{"compound": "Ba4GaSbO8", "space_group": "Cmmm, No. 65", "method": "r2SCAN", "energy above hull [meV/atom]": 0.0, "cohesive energy [eV/atom]": 5.18, "density [g/cm³]": 6.54, "formation energy with spin-orbit coupling [eV/atom]": -2.589}
{"compound": "Sr2Zn6In", "space_group": "P-3m1, No. 164", "method": "r2SCAN", "remark": "metallic, and in good metals electrons carry most of the heat", "bulk over shear modulus": 3.34, "longitudinal sound speed [km/s]": 3.44, "transverse sound speed [km/s]": 1.59, "mean sound speed [km/s]": 1.79, "Debye temperature [K]": 193, "minimum lattice thermal conductivity [W/(m K)]": 0.48}
{"compound": "TaV2C2", "space_group": "P63/mmc, No. 194", "method": "PET-OMat-S (machine-learned potential)", "elastic constant C11 [GPa]": 378.9, "elastic constant C12 [GPa]": 110.0, "elastic constant C13 [GPa]": 145.8, "elastic constant C33 [GPa]": 389.9, "elastic constant C44 [GPa]": -272.7}
{"compound": "Ti2Ni9Zn", "space_group": "P4/mmm", "method": "r2SCAN", "mean Bader charge (Ti) [e]": 1.45, "mean Bader charge (Ni) [e]": -0.36, "mean Bader charge (Zn) [e]": 0.31}
{"compound": "Sr4BiNTe", "space_group": "I4mm", "method": "HSE06 + spin-orbit coupling", "undoped Seebeck coefficient (a, 600 K) [μV/K]": -158, "undoped Seebeck coefficient (a, 900 K) [μV/K]": -130, "undoped Seebeck coefficient (c, 600 K) [μV/K]": -85}
{"compound": "NaZnP", "space_group": "P4/nmm, No. 129", "system": "zinc vacancy defect", "method": "HSE06", "transition level above valence band (0/-1) [eV]": 0.04, "transition level below conduction band (0/-1) [eV]": 1.73, "transition level above valence band (-1/-2) [eV]": 0.15, "transition level below conduction band (-1/-2) [eV]": 1.62}
{"compound": "Mo3Ga (100) contact to Bi2Se3O10 (100)", "method": "r2SCAN+rVV10 with HSE06 band edges", "remark": "this method failed a lab check: a barrier's change between two metals on one substrate", "hole barrier [eV]": 3.10}
{"compound": "Co3Pt", "space_group": "Pmm2, No. 25", "method": "r2SCAN", "formation energy [eV per atom]": -0.05}
{"compound": "Rb2TiBr5Cl", "space_group": "I4mm, No. 107", "method": "r2SCAN+rVV10", "electron mass (in the ab plane) [m_e]": 2.0, "electron mass (along c) [m_e]": 7.7}
{"compound": "B4 zinc oxide", "method": "HSE06", "electronic permittivity": 3.73, "refractive index": 1.93, "birefringence": 0.016, "reflectance below the gap": 0.101, "electronic polarisability [Å³ per formula unit]": 2.69, "observed": "electronic permittivity 3.7 (wurtzite, 298 K), refractive index 2.008 (wurtzite, one of two listed values), size of the birefringence 0.016 (zincite, at 589 nm, uniaxial positive)"}
{"compound": "Rh5GaSn2", "space_group": "Pbam, No. 55", "method": "r2SCAN", "formation energy [eV per atom]": -0.46}
{"compound": "BiMgO3", "space_group": "R3, No. 146", "method": "r2SCAN", "nearest neighbours (Mg–O) [Å]": 2.04, "nearest neighbours (Bi–O) [Å]": 2.10}
{"compound": "Ba2ZnIn2", "space_group": "C2/m, No. 12", "method": "r2SCAN", "elastic constant (C44) [GPa]": 19.0, "elastic constant (C55) [GPa]": 11.1, "elastic constant (C66) [GPa]": 14.3, "elastic constant (C15) [GPa]": 0.6, "elastic constant (C25) [GPa]": -1.3, "elastic constant (C35) [GPa]": 5.6}
{"compound": "ordered Sc0.25Al0.75N", "space_group": "Cm, No. 8", "system": "temperature: 600 K", "method": "r2SCAN", "median free path (heat carriers) [nm]": 43, "median speed (heat carriers) [km/s]": 5.0, "median lifetime (heat carriers) [ps]": 8.3}
{"compound": "EuHg", "space_group": "Pm-3m", "system": "(110) surface, 10.7 Å film", "method": "HSE06", "computed band gap [eV]": 0.00}
{"compound": "Hg2SnGeSb3P", "space_group": "P1", "method": "WC", "density of states within about 0.2 eV of the Fermi level [states/eV per atom]": 0.054}
{"compound": "LaFeGeSi", "space_group": "P21/m, No. 11", "method": "r2SCAN", "Curie Weiss temperature [K]": -669}
{"compound": "NaF (100)/CuGaS2 (101) heterointerface", "method": "r2SCAN+rVV10 with HSE06 band edges", "valence offset (film less substrate) [eV]": -3.47, "conduction offset (film less substrate) [eV]": 3.18}
{"compound": "Sm5Ga3", "space_group": "P4/ncc", "method": "r2SCAN", "interband ε2 (0.5 eV)": 50, "interband ε2 (0.75 eV)": 44, "interband ε2 (1 eV)": 43, "interband ε2 (1.25 eV)": 35, "interband ε2 (1.5 eV)": 26, "interband ε2 (2 eV)": 13}
{"compound": "Y2Rh3CuGe4", "space_group": "P-4m2, No. 115", "method": "r2SCAN", "unscreened plasma energy of free electrons [eV]": 4.40, "least unscreened plasma energy over polarisations [eV]": 3.14, "lowest plasmon [eV]": 16.76, "plasmonic quality −ε1/ε2 at 633 nm": 0.55, "sunlight absorbed by an opaque piece [%]": 38, "daylight through a 10 nm film [%]": 42}
{"compound": "V5C2", "space_group": "C2/c", "method": "isotropic Eliashberg theory in r2SCAN", "superconducting temperature by isotropic Eliashberg theory [K]": 0.0}
{"compound": "Cr4SiSe8", "space_group": "F-43m, No. 216", "method": "r2SCAN", "vibrational free energy (50 K) [meV/atom]": 34, "vibrational free energy (100 K) [meV/atom]": 31, "vibrational free energy (200 K) [meV/atom]": 14, "vibrational free energy (298 K) [meV/atom]": -14, "vibrational free energy (600 K) [meV/atom]": -141, "vibrational free energy (1000 K) [meV/atom]": -369}
{"compound": "SrMn2Sb2", "space_group": "P-3m1, No. 164", "system": "temperature: 300 K", "method": "r2SCAN+rVV10", "lattice thermal conductivity [W/(m K)]": 6.6, "isotopically pure lattice thermal conductivity [W/(m K)]": 6.6, "lattice thermal conductivity in 100 nm grains [W/(m K)]": 4.3, "lattice thermal diffusivity [mm²/s]": 4.6, "isochoric heat capacity [MJ/(m³ K)]": 1.44, "heat capacity weighted anharmonic linewidth percent of frequency": 0.92}
{"compound": "Ce3CmV4O16", "space_group": "C222, No. 21", "method": "r2SCAN+U shifted to the HSE06 gap", "refractive index at long wavelengths": 2.04, "electronic permittivity": 4.18, "refractive index at 589 nm": 2.14, "birefringence at long wavelengths": 0.242, "birefringence at 589 nm": 0.345, "onset of direct absorption at 1 per μm [eV]": 1.95}